Computed values

## tetragonal Hf3ZrV4Ge4 (space group I4mm)
HSE12 results
conventional cell volume (24 atoms): 393.3 Å³

## monoclinic MgCuW2O8 (space group P2)
GGA-PBE results
cell volume (12 atoms): 135.2 Å³
volume per atom: 11.26 Å³

## Hf2ReS3Se3 (space group Cm)
r2SCAN+D3(BJ) results
volume of the conventional unit cell: 391.3 Å³
number of atoms in the cell: 18
volume per atom: 21.74 Å³

## monoclinic In2GeO2 (space group C2/c)
GGA-PBE results
unit-cell volume: 413.5 Å³
number of formula units Z: 4
volume per atom: 20.68 Å³

## Mn4Pd7Au (space group P-1)
r²SCAN results
cell volume (12 atoms): 181.2 Å³
volume per atom: 15.10 Å³

## rhombohedral VReF6 (space group R3)
r2SCAN+U results
unit cell volume (hexagonal axes): 642.2 Å³
number of atoms in the cell: 48

## WMoAgAl9 (space group P312)
MS0 results
cell volume V (Z = 1): 184.6 Å³

## GaAlTeS (space group P3m1)
r2SCAN+rVV10 results
unit cell volume (4 atoms): 104.4 Å³
volume per atom: 26.09 Å³

## tetragonal MnCuAg2 (space group P4/mmm)
MACE-MPA-0 (machine-learned potential) results
remark: not the ground state
unit cell volume: 63.83 Å³
number of formula units Z: 1

## SrBeSi (space group P63/mmc)
r²SCAN results
unit cell volume (Z = 2): 129.7 Å³

## orthorhombic SrNi6Cu6 (space group Immm)
r²SCAN results
cell volume (Z = 2): 328.6 Å³

## Sr2AsNbO6 (space group P4/mmm)
GGA-PBE results
cell volume V (Z = 1): 136.1 Å³

## orthorhombic V2Rh3 (space group Immm)
AM05 results
unit cell volume (Z = 2): 133.3 Å³

## monoclinic MoF5 (space group C2/m)
optB88-vdW results
unit cell volume (48 atoms): 675.8 Å³

## monoclinic Tl2Ga3P3S3 (space group Pm)
HSE results
volume of the unit cell: 262.2 Å³
number of formula units Z: 1

## orthorhombic Zn2TaN3 (space group Cmc21)
AM05 results
unit cell volume: 300.0 Å³
number of formula units Z: 4
volume per atom: 12.50 Å³

## rhombohedral LiGaO2 (space group R-3m)
r²SCAN results
unit cell volume (hexagonal axes, Z = 3): 129.8 Å³

## Pt2Ge (space group P63/mmc)
GGA-PBEsol results
cell volume V (Z = 2): 91.82 Å³

## hexagonal La2Cu3Ga6 (space group P-62m)
r²SCAN results
unit cell volume (11 atoms): 208.6 Å³
volume per atom: 18.96 Å³

## hexagonal BaSr2Zn3Sn3 (space group P-6m2)
r²SCAN results
volume of the conventional unit cell (Z = 1): 266.3 Å³

## hexagonal TlNi3S3 (space group P63/m)
r²SCAN results
unit-cell volume: 260.0 Å³
number of formula units Z: 2

## tetragonal La2Cu2In (space group P4/mbm)
GGA-PBE results
conventional cell volume: 246.1 Å³
number of atoms in the cell: 10

## cubic Co2ReGa (space group Fm-3m)
MACE-MPA-0 (machine-learned potential) results
unit cell volume: 199.8 Å³
number of formula units Z: 4

## Sc2Se3 (space group R-3m)
rVV10 results
cell volume (hexagonal axes): 369.9 Å³
number of atoms in the cell: 15

## In2Ga4NP4As (space group P1)
r²SCAN results
cell volume (Z = 1): 246.2 Å³
volume per atom: 20.52 Å³

## monoclinic Ti3NiAg2Al15 (space group Cm)
HSE results
unit cell volume (Z = 2): 677.9 Å³

## tetragonal TaHfC2 (space group P4/mmm)
PET-OMAD-S (machine-learned potential) results
volume of the unit cell (Z = 1): 46.00 Å³

## tetragonal LaSCl (space group P4/nmm)
GGA-PBEsol results
cell volume (6 atoms): 136.9 Å³

## tetragonal CuAlSi2P4 (space group I-4)
r²SCAN results
conventional cell volume: 295.4 Å³
number of formula units Z: 2

## rhombohedral SrHfP2 (space group R-3m)
r²SCAN results
conventional cell volume (hexagonal axes, Z = 3): 272.2 Å³
volume per atom: 22.68 Å³

## half-Heusler NiMnSb (space group F-43m)
LDA results
unit cell volume: 189.5 Å³
number of formula units Z: 4

## tetragonal SrRu2Ge2 (space group I4/mmm)
r2SCAN+D3(BJ) results
volume of the conventional unit cell: 188.8 Å³
number of atoms in the cell: 10
volume per atom: 18.88 Å³